DFT-PBEsol gives AgNaO2 [C2/c] a cell volume V (16 atoms) of 240.9 Å³ and a volume per atom of 15.06 Å³.
DFT-PBEsol predicts that N3Zr4 [R3m] has a cell volume V (hexagonal axes, Z = 3) of 283.9 Å³.
r2SCAN+U gives MgTi2O4 [P1] a cell volume V of 156.1 Å³ and a number of atoms in the cell of 14.
DFT-PBE predicts that beta-MnO2 [P42/mnm] (remark: not the ground state) has a cell volume V (Z = 2) of 57.18 Å³.
DFT (LDA) predicts that LiO [P42/mmc] has a cell volume V of 39.95 Å³ and a number of atoms in the cell of 4.
PET-MAD-S 1.6 (machine-learned potential) predicts that yttrium scandate [P63/mmc] has a cell volume V (10 atoms) of 135.0 Å³ and a volume per atom of 13.50 Å³.
DFT-r2SCAN gives MoTeO6 [R-3] a cell volume V (hexagonal axes) of 289.7 Å³, a number of atoms in the cell of 24 and a volume per atom of 12.07 Å³.
DFT-HSE06 gives O8TaTiZr2 [C222] a cell volume V of 324.2 Å³, a number of atoms in the cell of 24 and a volume per atom of 13.51 Å³.
optB86b-vdW gives α-tin monoxide [P4/nmm] a cell volume V (4 atoms) of 70.88 Å³ and a volume per atom of 17.72 Å³.
r2SCAN+rVV10 gives GaIrTi [P63/mmc] a cell volume V (Z = 2) of 87.54 Å³.
MACE-MPA-0 (machine-learned potential) predicts that AgCa2IO6 [Fm-3m] has a cell volume V of 558.6 Å³, a number of formula units Z of 4 and a volume per atom of 13.97 Å³.
DFT-PBEsol predicts that N6ScY5 [C2/m] has a cell volume V (24 atoms) of 331.2 Å³.
DFT-PBEsol predicts that F3K3O3Te [R3] (remark: doubtful: two programs disagree under PBEsol) has a cell volume V (hexagonal axes, Z = 3) of 516.7 Å³.
TPSS gives Cd3Pt [Pmmm] a cell volume V of 74.96 Å³ and a number of formula units Z of 1.
DFT-PBEsol gives SeTeZn2 [P3m1] a cell volume V of 100.0 Å³, a number of formula units Z of 1 and a volume per atom of 25.01 Å³.
MACE-MPA-0 (machine-learned potential) gives As2CGeO [Cc] a cell volume V (20 atoms) of 357.6 Å³.
DFT-r2SCAN gives BrCl3I2Rb2Te [Cm] a cell volume V of 666.4 Å³, a number of atoms in the cell of 18 and a volume per atom of 37.02 Å³.
PET-OMAD-S (machine-learned potential) predicts that PdCd7 [Pmm2] has a cell volume V of 154.3 Å³, a number of atoms in the cell of 8 and a volume per atom of 19.29 Å³.
r2SCAN+rVV10 gives S2SeTlU [Pmmn] a cell volume V (Z = 2) of 262.0 Å³ and a volume per atom of 26.20 Å³.
DFT-r2SCAN gives H3IrSc [P-3m1] a cell volume V (Z = 2) of 99.30 Å³ and a volume per atom of 9.930 Å³.
OFR2 gives Ir3RhSr2 [R-3m] a cell volume V (hexagonal axes, 18 atoms) of 337.1 Å³.
GFN1-xTB (tight binding) gives B2NP [P3m1] a cell volume V (12 atoms) of 120.0 Å³.
DFT-PBE gives zinc-blende SiGe [F-43m] a cell volume V of 176.5 Å³ and a number of atoms in the cell of 8.
DFT-r2SCAN predicts that Al3Au4La2Sc [P-4m2] has a cell volume V of 217.1 Å³ and a number of atoms in the cell of 10.
PET-MAD-S 1.6 (machine-learned potential) predicts that AlBN2 [R3m] has a cell volume V (hexagonal axes) of 97.98 Å³ and a number of atoms in the cell of 12.
DFT-r2SCAN predicts that CdLiMg [Cmcm] has a cell volume V (12 atoms) of 233.0 Å³ and a volume per atom of 19.42 Å³.
DFT-r2SCAN gives Ni2Ti [Fd-3m] a cell volume V (Z = 8) of 293.8 Å³ and a volume per atom of 12.24 Å³.
DFT-PBE gives Co8FeTi3 [P63mc] a cell volume V (24 atoms) of 291.1 Å³ and a volume per atom of 12.13 Å³.
DFT-PBEsol predicts that Ge4NiTi [F222] has a cell volume V of 365.8 Å³, a number of formula units Z of 4 and a volume per atom of 15.24 Å³.
DFT-PBEsol predicts that Co2STe [P-4m2] has a cell volume V of 68.29 Å³ and a number of formula units Z of 1.
DFT-r2SCAN predicts that NbRhCu4 [F-43m] has a cell volume V of 303.8 Å³ and a number of atoms in the cell of 24.
DFT-PBEsol gives CNbZr [R3m] a cell volume V (hexagonal axes, 9 atoms) of 136.7 Å³.